DFT results

Formula, Symmetry, Method, Result
Zr3PtSe8 (zirconium platinum selenide), P-3m1, HSE06+D3(BJ), unit cell volume (12 atoms) 272.3 Å³
Al4Zn4Sb3AsTe4, Pm, r2SCAN+rVV10, unit cell volume (Z = 1) 444.3 Å³; volume per atom 27.77 Å³
Mo4SeTe7, P3m1, rev-vdW-DF2, unit cell volume 296.4 Å³; number of formula units Z 1
intermetallic YAuIn, P-62m, WC, unit cell volume (9 atoms) 200.6 Å³
SrRh(BO3)2, R-3, DFT (r2SCAN), "unit cell volume (hexagonal axes, Z = 3) 341.4 Å³; volume per atom 11.38 Å³"
CsCoO2 (cesium cobalt oxide), Pna2_1, r2SCAN+U, unit cell volume 289.0 Å³; number of formula units Z 4
YCoAs2 (yttrium cobalt arsenide), P4/nmm, DFT (r2SCAN), unit cell volume (Z = 2) 145.3 Å³
intermetallic MnIr2Al4, R-3m, DFT-PBEsol, unit cell volume (hexagonal axes) 308.2 Å³; number of atoms in the cell 21
Co5O8, F-43m, DFT (r2SCAN), unit cell volume 503.4 Å³; number of formula units Z 4
KVSe2 (potassium vanadium selenide), R3m, PET-OMat-S (machine-learned potential), "unit cell volume (hexagonal axes, 12 atoms) 289.0 Å³"
intermetallic RuPt2, Immm, PET-OMat-S (machine-learned potential), unit cell volume 89.65 Å³; number of atoms in the cell 6
intermetallic MnNi5, Cmmm, r2SCAN+rVV10, unit cell volume (12 atoms) 130.1 Å³; volume per atom 10.84 Å³
ordered W0.25Mo0.75S2, Pmm2, r2SCAN+D3(BJ), unit cell volume (12 atoms) 215.0 Å³
CaAg2Si2 (calcium silver silicide), I4/mmm, DFT (r2SCAN), unit cell volume (10 atoms) 190.5 Å³; volume per atom 19.05 Å³
intermetallic Lu3Ag2Al, P-3m1, DFT-PBEsol, unit cell volume 129.0 Å³; number of formula units Z 1
intermetallic Mn3FePd2Ni6, Pmm2, DFT (r2SCAN), unit cell volume 147.2 Å³; number of atoms in the cell 12
intermetallic Cu2Al3, P-3m1, MACE-MPA-0 (machine-learned potential), unit cell volume 74.17 Å³; number of formula units Z 1; volume per atom 14.83 Å³
C19H17NaO19Zn3, P1, r2SCAN+rVV10, unit cell volume (59 atoms) 574.1 Å³
SrZn15S16, Pc, r2SCANh, unit cell volume (Z = 2) 1295 Å³
CdBeTe2, I-42d, hybrid DFT (HSE06), unit cell volume (Z = 4) 448.3 Å³; volume per atom 28.02 Å³
intermetallic LuNiCuZn, R3m, r2SCAN+rVV10, "unit cell volume (hexagonal axes, 12 atoms) 188.4 Å³"
CeGdS3 (cerium gadolinium sulfide), Pnma, DFT (r2SCAN), unit cell volume 465.8 Å³; number of formula units Z 4; volume per atom 23.29 Å³
La3Fe2O10, C2/m, r2SCAN+U, unit cell volume (30 atoms) 385.2 Å³; volume per atom 12.84 Å³
intermetallic HfPd5, Cmmm, DFT-PBEsol, unit cell volume 182.7 Å³; number of formula units Z 2